DFT results

Task: estimate the PET-MAD-S 1.6 (machine-learned potential) result for SnGe3 in P63mc.
Answer: volume of the unit cell 209.1 Å³ and number of formula units Z 2